Q: What does r²SCAN give for ceria (CeO₂) (+2.25% biaxial strain parallel to (001), zero out-of-plane strain)?
A: The reciprocal of the direction-averaged inverse hole effective mass is 1.481 m₀, the strain energy E_s is 17.27 meV atom⁻¹ and the mean in-plane stress (negative in compression) is 9.557 GPa.

Q: What does GGA-PBEsol give for Ag₅PS₄Cl₂ (Amm2, orthorhombic) (uniaxially strained by +3% along [001])?
A: The reciprocal of the direction-averaged inverse hole effective mass is 1.390 m₀, the strain energy E_s is 1.398 meV atom⁻¹ and the uniaxial stress (tension positive) is 0.745 GPa.

Task: estimate the GGA-PBEsol result for 3C-SiC (-0.5% (001) biaxial strain).
Answer: reciprocal of the direction-averaged inverse hole effective mass 0.492 m₀, strain energy E_s 0.913 meV atom⁻¹ and mean in-plane stress (negative in compression) -2.181 GPa
As measured, unstrained SiC (3C, F-43m) has a hole mass of 0.45 m_e.

Q: What does GGA-PBE give for Pb2TiHfO6 (P4/mmm) (at 4 GPa)?
A: The reciprocal of the direction-averaged inverse hole effective mass is 0.409 m₀.

Q: What does GGA-PBEsol give for alpha-AgGaO₂ (remark: doubtful)?
A: The reciprocal of the direction-averaged inverse hole effective mass is 0.650 m₀.

Q: What does GGA-PBEsol give for SnSiO₄ (Cmmm, orthorhombic)?
A: The reciprocal of the direction-averaged inverse hole effective mass is 1.376 m₀, the polycrystalline shear modulus in the Voigt-Reuss-Hill approximation is 129.1 GPa, the E_Hill is 328.5 GPa, the Poisson's ratio ν_H in the Hill approximation is 0.273 and the longitudinal acoustic velocity (polycrystalline average) is 8.383 km s⁻¹.

Q: What does PBE+D3(BJ) give for In₃GaTeSe₃ (P3m1, trigonal) (-1.2% (0001) biaxial strain)?
A: The reciprocal of the direction-averaged inverse hole effective mass is 0.143 m₀, the strain energy E_s is 2.204 meV atom⁻¹ and the mean in-plane stress (negative in compression) is -0.986 GPa.

Task: estimate the GGA-PBE result for LuAlN₂ (I4₁/amd, tetragonal).
Answer: reciprocal of the direction-averaged inverse hole effective mass 0.400 m₀